DFT results

r2SCAN gives Ni2TiGe [Fm-3m] an energy above hull of 91 meV/atom, a cohesive energy of 4.97 eV/atom, a states at Fermi level of 0.53 per eV per atom, an unenhanced Sommerfeld coefficient of 5.00 mJ/(mol K²) and a density of 7.98 g/cm³.
r2SCAN gives Y<sub>3</sub>IrAu<sub>2</sub>In<sub>3</sub> [P-62m, no. 189] an energy above hull of 0.0 meV/atom, a cohesive energy of 4.58 eV/atom, a states at Fermi level of 0.60 per eV per atom, an unenhanced Sommerfeld coefficient of 12.60 mJ/(mol K²), a density of 9.90 g/cm³ and a formation energy with spin-orbit coupling of -0.879 eV/atom.
r2SCAN gives Sc<sub>2</sub>WSi<sub>2</sub> [P4/mbm, no. 127] an energy above hull of 84 meV/atom, a cohesive energy of 5.68 eV/atom, a states at Fermi level of 0.49 per eV per atom, an unenhanced Sommerfeld coefficient of 5.80 mJ/(mol K²), a density of 6.43 g/cm³ and a formation energy with spin-orbit coupling of -0.604 eV/atom.
r2SCAN predicts that Ba2Cu6GaAl [R-3m] has an energy above hull of 88 meV/atom, a cohesive energy of 3.49 eV/atom, a states at Fermi level of 0.46 per eV per atom, an unenhanced Sommerfeld coefficient of 10.8 mJ/(mol K²) and a density of 6.20 g/cm³.
r2SCAN predicts that BaCa<sub>2</sub>LaCo [P4/mmm, no. 123] has an energy above hull of 121 meV/atom, a cohesive energy of 2.88 eV/atom, a states at Fermi level of 0.55 per eV per atom, an unenhanced Sommerfeld coefficient of 6.45 mJ/(mol K²) and a density of 3.70 g/cm³.
r2SCAN+rVV10 gives Fr<sub>2</sub>Rb<sub>2</sub>CuO<sub>2</sub> [C2/m, no. 12] an energy above hull of 5 meV/atom, a states at Fermi level of 0.20 per eV per atom, an unenhanced Sommerfeld coefficient of 3.29 mJ/(mol K²), a density of 4.37 g/cm³ and a formation energy with spin-orbit coupling of -0.999 eV/atom.
r2SCAN predicts that MgTi<sub>4</sub>S<sub>8</sub> [C2/m, no. 12] has an energy above hull of 2 meV/atom, a cohesive energy of 4.97 eV/atom, a states at Fermi level of 0.48 per eV per atom, an unenhanced Sommerfeld coefficient of 14.7 mJ/(mol K²) and a density of 3.13 g/cm³.
r2SCAN predicts that La<sub>2</sub>Pd<sub>3</sub>Al [P6<sub>3</sub>/mmc, no. 194] has an energy above hull of 54 meV/atom, a cohesive energy of 4.79 eV/atom, a states at Fermi level of 0.88 per eV per atom, an unenhanced Sommerfeld coefficient of 12.48 mJ/(mol K²) and a density of 8.55 g/cm³.
r2SCAN predicts that ScMgIn<sub>2</sub> [Cmcm, no. 63] has an energy above hull of 59 meV/atom, a cohesive energy of 3.01 eV/atom, a states at Fermi level of 0.34 per eV per atom, an unenhanced Sommerfeld coefficient of 3.20 mJ/(mol K²) and a density of 5.63 g/cm³.
r2SCAN predicts that NaAg<sub>2</sub>Cd<sub>4</sub> [I4/mmm, no. 139] has an energy above hull of 24 meV/atom, a cohesive energy of 1.66 eV/atom, a states at Fermi level of 0.35 per eV per atom, an unenhanced Sommerfeld coefficient of 5.74 mJ/(mol K²) and a density of 7.70 g/cm³.
r2SCAN+rVV10 predicts that CoZnSb<sub>6</sub> [C2/m, no. 12] has an energy above hull of 111 meV/atom, a cohesive energy of 2.92 eV/atom, a states at Fermi level of 0.37 per eV per atom, an unenhanced Sommerfeld coefficient of 7.04 mJ/(mol K²), a density of 6.99 g/cm³ and a formation energy with spin-orbit coupling of 0.015 eV/atom.
r2SCAN gives LaNi2Rh3 [P6/mmm] an energy above hull of 6 meV/atom, a cohesive energy of 5.29 eV/atom, a states at Fermi level of 0.94 per eV per atom, an unenhanced Sommerfeld coefficient of 13.26 mJ/(mol K²) and a density of 9.78 g/cm³.
r2SCAN predicts that YNi<sub>12</sub>B<sub>6</sub> [R-3m, no. 166] has an energy above hull of 0.0 meV/atom, a cohesive energy of 5.51 eV/atom, a states at Fermi level of 0.47 per eV per atom, an unenhanced Sommerfeld coefficient of 20.9 mJ/(mol K²) and a density of 7.61 g/cm³.
r2SCAN gives Ti<sub>4</sub>GeN<sub>2</sub>S [P-6m2, no. 187] an energy above hull of 41 meV/atom, a cohesive energy of 5.91 eV/atom, a states at Fermi level of 0.56 per eV per atom, an unenhanced Sommerfeld coefficient of 10.56 mJ/(mol K²) and a density of 5.39 g/cm³.
r2SCAN gives Ti<sub>3</sub>CTe<sub>3</sub> [P2<sub>1</sub>/m, no. 11] an energy above hull of 87 meV/atom, a cohesive energy of 4.88 eV/atom, a states at Fermi level of 0.37 per eV per atom, an unenhanced Sommerfeld coefficient of 6.09 mJ/(mol K²), a density of 6.02 g/cm³ and a formation energy with spin-orbit coupling of -0.803 eV/atom.
r2SCAN gives La3IrGa3Si2 [P-62m] an energy above hull of 168 meV/atom, a cohesive energy of 4.84 eV/atom, a states at Fermi level of 0.27 per eV per atom, an unenhanced Sommerfeld coefficient of 5.67 mJ/(mol K²), a density of 7.34 g/cm³ and a formation energy with spin-orbit coupling of -0.755 eV/atom.
r2SCAN predicts that IrInSb [F-43m, no. 216] has an energy above hull of 84 meV/atom, a cohesive energy of 4.30 eV/atom, a states at Fermi level of 0.44 per eV per atom, an unenhanced Sommerfeld coefficient of 3.09 mJ/(mol K²), a density of 11.02 g/cm³ and a formation energy with spin-orbit coupling of -0.260 eV/atom.
r2SCAN predicts that Y<sub>2</sub>AuSi<sub>3</sub> [Fmmm, no. 69] has an energy above hull of 0.0 meV/atom, a cohesive energy of 5.12 eV/atom, a states at Fermi level of 0.32 per eV per atom, an unenhanced Sommerfeld coefficient of 4.50 mJ/(mol K²), a density of 6.41 g/cm³ and a formation energy with spin-orbit coupling of -0.864 eV/atom.
r2SCAN predicts that CuAg<sub>9</sub> [Pmmm, no. 47] has an energy above hull of 40 meV/atom, a cohesive energy of 2.93 eV/atom, a states at Fermi level of 0.27 per eV per atom, an unenhanced Sommerfeld coefficient of 6.2 mJ/(mol K²) and a density of 10.26 g/cm³.
r2SCAN predicts that NiCuZn<sub>2</sub> [P4/mmm, no. 123] has an energy above hull of 9 meV/atom, a cohesive energy of 3.05 eV/atom, a states at Fermi level of 0.40 per eV per atom, an unenhanced Sommerfeld coefficient of 3.76 mJ/(mol K²) and a density of 8.73 g/cm³.
r2SCAN gives PdNb<sub>3</sub>S<sub>6</sub> [R-3, no. 148] an energy above hull of 90 meV/atom, a cohesive energy of 5.16 eV/atom, a states at Fermi level of 0.73 per eV per atom, an unenhanced Sommerfeld coefficient of 17.2 mJ/(mol K²) and a density of 5.18 g/cm³.
r2SCAN predicts that ZrTi<sub>2</sub>Ni [Cmcm, no. 63] has an energy above hull of 16 meV/atom, a cohesive energy of 5.15 eV/atom, a states at Fermi level of 0.65 per eV per atom, an unenhanced Sommerfeld coefficient of 6.12 mJ/(mol K²) and a density of 6.02 g/cm³.
r2SCAN gives Zr3Au4Zn2 [C2/m] an energy above hull of 0.0 meV/atom, a cohesive energy of 4.32 eV/atom, a states at Fermi level of 0.33 per eV per atom, an unenhanced Sommerfeld coefficient of 7.11 mJ/(mol K²), a density of 12.35 g/cm³ and a formation energy with spin-orbit coupling of -0.607 eV/atom.
r2SCAN gives Zr2AgAu2 [P4/mbm] an energy above hull of 64 meV/atom, a cohesive energy of 4.63 eV/atom, a states at Fermi level of 0.62 per eV per atom, an unenhanced Sommerfeld coefficient of 7.25 mJ/(mol K²), a density of 11.34 g/cm³ and a formation energy with spin-orbit coupling of -0.458 eV/atom.
r2SCAN predicts that Hf<sub>3</sub>Ni<sub>12</sub>Ga [P4/mmm, no. 123] has an energy above hull of 12 meV/atom, a cohesive energy of 5.29 eV/atom, a states at Fermi level of 0.34 per eV per atom, an unenhanced Sommerfeld coefficient of 12.8 mJ/(mol K²), a density of 11.14 g/cm³ and a formation energy with spin-orbit coupling of -0.438 eV/atom.
r2SCAN gives Ca<sub>2</sub>CuGa<sub>7</sub> [P-4m2, no. 115] an energy above hull of 10 meV/atom, a cohesive energy of 3.22 eV/atom, a states at Fermi level of 0.22 per eV per atom, an unenhanced Sommerfeld coefficient of 5.1 mJ/(mol K²) and a density of 5.54 g/cm³.
r2SCAN gives WFePt<sub>2</sub> [Pmmm, no. 47] an energy above hull of 60 meV/atom, a cohesive energy of 6.24 eV/atom, a states at Fermi level of 0.54 per eV per atom, an unenhanced Sommerfeld coefficient of 5.08 mJ/(mol K²), a density of 17.93 g/cm³ and a formation energy with spin-orbit coupling of -0.227 eV/atom.
r2SCAN gives CrCoIrAl [F-43m, no. 216] an energy above hull of 72 meV/atom, a cohesive energy of 5.18 eV/atom, a states at Fermi level of 0.33 per eV per atom, an unenhanced Sommerfeld coefficient of 3.12 mJ/(mol K²), a density of 10.81 g/cm³ and a formation energy with spin-orbit coupling of -0.443 eV/atom.
r2SCAN gives HfZr<sub>2</sub>Pd<sub>2</sub>Cu<sub>2</sub>As<sub>4</sub> [Pm, no. 6] an energy above hull of 73 meV/atom, a cohesive energy of 4.85 eV/atom, a states at Fermi level of 0.38 per eV per atom, an unenhanced Sommerfeld coefficient of 9.9 mJ/(mol K²), a density of 8.56 g/cm³ and a formation energy with spin-orbit coupling of -0.738 eV/atom.
r2SCAN+U gives Ba3Sr5Cu5Co3O24 [P1] an energy above hull of 147 meV/atom, a states at Fermi level of 0.44 per eV per atom, an unenhanced Sommerfeld coefficient of 41.6 mJ/(mol K²) and a density of 6.16 g/cm³.
r2SCAN predicts that HfMgSc2P4 [P2/m, #10] has an energy above hull of 44 meV/atom, a cohesive energy of 5.07 eV/atom, a states at Fermi level of 0.11 per eV per atom, an unenhanced Sommerfeld coefficient of 2.16 mJ/(mol K²), a density of 4.63 g/cm³ and a formation energy with spin-orbit coupling of -1.359 eV/atom.
r2SCAN gives Ca<sub>3</sub>Ga<sub>4</sub>Ge<sub>6</sub> [C2/m, no. 12] an energy above hull of 1 meV/atom, a cohesive energy of 3.60 eV/atom, a states at Fermi level of 0.08 per eV per atom, an unenhanced Sommerfeld coefficient of 2.5 mJ/(mol K²) and a density of 5.01 g/cm³.